DFT results

We ran r²SCAN on SrLaCuO4 in I4mm and found that its elastic constant (C11) is 271 GPa, its elastic constant (C12) is 64.2 GPa, its elastic constant (C13) is 101 GPa, its elastic constant (C33) is 252 GPa, its elastic constant (C44) is 76.6 GPa and its elastic constant (C66) is 70.0 GPa. We ran HSEsol on VNi5 in C2/m, no. 12 and found that its volume is 10.3 Å³ per atom. We ran HSE06 on Li2BeB2O5 in C2/c, no. 15 and found that its theoretical least direct gap is 7.63 eV and its theoretical band gap with spin-orbit coupling is 7.53 eV. When ScTi2Ir9 in P4/mmm, no. 123 is calculated with r²SCAN, the states at the Fermi level is 0.90 per eV per atom.